{"compound": "orthorhombic palladium disulfide", "method": "rev-vdW-DF2", "net spin moment [μ_B/atom]": 0.00}
{"compound": "Cu₃Co₃Se₈", "space_group": "R-3m", "system": "(0001) surface, treated as non-magnetic", "method": "r²SCAN", "surface formation energy [J/m2]": 0.52}
{"compound": "C₅H₉NO₂", "space_group": "P2₁2₁2₁", "method": "r2SCAN+rVV10 shifted to the HSE06 gap", "threshold energy for direct absorption of 1 per micrometer [eV]": 6.90, "calculated absorption edge offset above Eg [eV]": 0.08, "threshold energy for direct absorption of 10 per micrometer [eV]": 7.67, "absorption coefficient at 589 nm from direct transitions [per μm]": 0.00, "ideal solar conversion efficiency of a 0.5 micron thick PV cell without phonon-assisted absorption [%]": 0.0}
{"compound": "KAu2UI8", "space_group": "P-1", "method": "r2SCAN+rVV10", "E_hull [meV/atom]": 58, "cohesive energy Ec [eV per atom]": 2.88, "density [g cm⁻³]": 5.76, "SOC-corrected formation energy [eV per atom]": -0.694}
{"compound": "scandium dioxide (ScO₂)", "space_group": "C2/m", "system": "mobile holes (h⁺)", "method": "HSE06 with spin–orbit coupling", "S at carrier concentration 1e+18 cm⁻³ and T = 900 K [uV/K]": 848, "S at carrier concentration 1e+19 cm⁻³ and T = 900 K [uV/K]": 650, "S at carrier concentration 1e+20 cm⁻³ and T = 900 K [uV/K]": 452, "S at carrier concentration 1e+21 cm⁻³ and T = 900 K [uV/K]": 258}
{"compound": "CaMgRhGe2", "space_group": "I-4m2", "method": "r²SCAN", "product of resistivity and electron mean free path along the least favourable axis [×10⁻¹⁶ Ω m²]": 18.0}
{"compound": "CaTaVIr2", "space_group": "I-4m2", "method": "r²SCAN", "intraband plasma frequency [eV]": 3.24, "square root of the mean-square Fermi velocity [×10⁵ m/s]": 3.36, "ρ0 × λ [×10⁻¹⁶ Ω m²]": 17.1, "ωp,min [eV]": 3.23, "maximum plasma energy ħω_p [eV]": 3.26, "ρ × λ (best axis) [×10⁻¹⁶ Ω m²]": 14.5}
{"compound": "Nb₃SeS₃", "space_group": "P6₃/m", "method": "G0W0@r2SCAN", "quasiparticle band narrowing at the Fermi energy (G₀W₀ on top of r²SCAN) [%]": -1, "occupied quasiparticle bandwidth from one-shot GW on r2SCAN [eV]": 7.41, "Fermi-level renormalisation factor Z from single-shot GW on r²SCAN": 0.669}
{"compound": "Y3Fe7Si2", "space_group": "R-3m", "method": "r²SCAN", "intraband plasma frequency [eV]": 1.76, "square root of the mean-square Fermi velocity [×10⁵ m/s]": 1.91, "ρ0 × λ [×10⁻¹⁶ Ω m²]": 34.5, "ωp,min [eV]": 1.55, "maximum plasma energy ħω_p [eV]": 2.12, "ρ × λ (best axis) [×10⁻¹⁶ Ω m²]": 27.7}
{"compound": "RbNaMoS₄", "space_group": "P2₁/m", "method": "r2SCAN+rVV10", "magnitude of e²qQ/h at the Na site [MHz]": 1.26, "highest-frequency Na NQR line [MHz]": 0.651, "Vzz(Mo) [×10²¹ V/m²]": 1.89, "EFG asymmetry parameter η at the Mo site": 0.61, "magnitude of e²qQ/h at the Mo site [MHz]": 1.01, "highest-frequency Mo NQR line [MHz]": 0.284}
{"compound": "Na₂CoV₂O₄F₆·2H₂O", "space_group": "P2₁/c", "method": "r2SCAN+U", "Vzz(Na) [×10²¹ V/m²]": 0.86, "EFG asymmetry parameter η at the Na site": 0.11, "magnitude of e²qQ/h at the Na site [MHz]": 2.17, "highest-frequency Na NQR line [MHz]": 1.09, "Vzz(Co) [×10²¹ V/m²]": 8.79, "EFG asymmetry parameter η at the Co site": 0.88}
{"compound": "defect chalcopyrite ZnGa2S4", "space_group": "I-4", "system": "Li on Zn's site", "method": "DD-RSH-CAM", "E(0/−1) - E_VBM [eV]": 0.67, "E_CBM - E(0/−1) [eV]": 3.48}
{"compound": "Ca₂Au₃In₄", "space_group": "Pnma", "method": "r²SCAN", "product of resistivity and electron mean free path along the least favourable axis [×10⁻¹⁶ Ω m²]": 31.5}
{"compound": "Ba₂Mg₆Ag₃", "space_group": "P-62m", "method": "r²SCAN", "Ba 5p PDOS per atom integrated over occupied states": 6.0, "mean energy of the filled barium 5p states measured from the Fermi level [eV]": -14.07, "Ag 4d PDOS per atom integrated over occupied states": 9.9, "mean energy of the filled silver 4d states measured from the Fermi level [eV]": -5.11}
{"compound": "(NH₄)₂TiF₅", "space_group": "Pnma", "method": "r2SCAN+U+rVV10", "bandgap pressure coefficient αP [meV/GPa]": -7.5, "calculated slope of Eg versus the natural logarithm of volume [eV]": 0.31, "calculated rate of change of the minimum vertical gap with the natural logarithm of volume [eV]": 0.31, "log-log slope of magnetic moment versus volume": 0.02, "B [GPa]": 40.9}
{"compound": "NiSi", "space_group": "Pnma", "system": "Mg migration by the vacancy mechanism, orthorhombic, on Ni's site, paired with a vacancy of Ni", "method": "r²SCAN", "remark": "1 of the search's elastic bands or relaxations gave no result, which could hide a lower path", "migration barrier along [0 1 0] [eV]": 2.67, "3D migration energy Em (upper bound) [eV]": 2.75}